Rh₂MgLi₃O₆ (C2/m) was studied in DFT-r2SCAN, where its volume of the conventional unit cell (Z = 2) equals 219.4 Å³. Within DFT-PBEsol, GaPt₂S₃ (Cm) is found to have a unit cell volume (Z = 4) of 451.2 Å³. Within DFT-r2SCAN, CuYBaSe₃ (Cmcm) is found to have a unit-cell volume of 622.7 Å³ and a number of atoms in the cell of 24. Within r²SCAN+D3(BJ)-ATM, SrBa₅S₄O₂ (C2/m) is found to have a cell volume V of 671.2 Å³, a number of formula units Z of 2 and a volume per atom of 27.97 Å³. Within DFT-r2SCAN, ZnAgMn₆C₂ (Fm3̄m) is found to have a cell volume of 515.6 Å³ and a number of atoms in the cell of 40. Within DFT-PBEsol, Rb2FeRuO6 (R3m) is found to have a volume of the conventional unit cell (hexagonal axes) of 429.8 Å³ and a number of formula units Z of 3. Within DFT-PBEsol, AlZn₂Au₄ (I4/mmm) is found to have a cell volume of 234.5 Å³ and a number of formula units Z of 2. Within MACE-MPA-0 (machine-learned potential), fcc Ag is found to have a volume of the unit cell of 72.07 Å³ and a number of atoms in the cell of 4. Within DFT-HSE06, SrAuP (P213) is found to have a cell volume V (12 atoms) of 291.9 Å³. Al₃Ca₃N₅ (P1̄) was studied in DFT-r2SCAN, where its volume of the conventional unit cell (Z = 2) equals 290.4 Å³. Within PET-OMat-S (machine-learned potential), AlGaAs₂ (Pmc2₁) is found to have a volume of the unit cell of 189.4 Å³, a number of formula units Z of 2 and a volume per atom of 23.67 Å³. Within DFT-r2SCAN, Sc4SnN3 (P63/mmc) is found to have a volume of the conventional unit cell (16 atoms) of 225.1 Å³ and a volume per atom of 14.07 Å³. Within DFT-HSE06, Al₃InP₄ (P4̄3m) is found to have a cell volume V of 173.5 Å³ and a number of formula units Z of 1. Within DFT-r2SCAN, Sr2CaWO6 (I4/m) is found to have a unit cell volume (20 atoms) of 276.4 Å³ and a volume per atom of 13.82 Å³. TcTi₁₅Pb₈O₃₉N (Pm) was studied in r²SCANh, where its cell volume V equals 844.8 Å³ and its number of formula units Z equals 1. HgCu₅ (Cmmm) was studied in DFT-HSE06, where its unit cell volume equals 162.1 Å³ and its number of formula units Z equals 2. OsMoKO₆ (P312) was studied in SCAN, where its cell volume equals 137.2 Å³ and its number of atoms in the cell equals 9. Sn₇PbSr₁₆O₃₂ (P2/m) was studied in r²SCANh, where its unit cell volume (56 atoms) equals 835.5 Å³ and its volume per atom equals 14.92 Å³. Li2AuI3 (P-421m) was studied in r²SCAN+rVV10, where its cell volume equals 785.0 Å³, its number of formula units Z equals 4 and its volume per atom equals 32.71 Å³. Within DFT-PBEsol, Na₄H₄TeSSe₂ (Cm) is found to have a unit cell volume (Z = 2) of 469.6 Å³. Within N12, TaZr3Ti2N6 (P-3m1) is found to have a unit cell volume (12 atoms) of 127.5 Å³. Within PET-OMat-S (machine-learned potential), Au4Ag2Cd3 (C2/m) is found to have a cell volume V (18 atoms) of 346.7 Å³. Within r²SCANh, InAg₃La₁₂Ge₄S₂₈ (P3) is found to have a conventional cell volume of 1129 Å³ and a number of atoms in the cell of 48. Within DFT-r2SCAN, HgBF₅ (C2/c) is found to have a unit-cell volume (Z = 4) of 417.2 Å³.